Crystal, Case, Theory, Photon energy ħω_max at the maximum of the defect emission band [eV], Defect capture barrier Eb (classical) [eV]
rankinite (Ca3Si2O7), Al_Si defect, "r²SCAN, against HSE06's band edges", 2.95, 1.68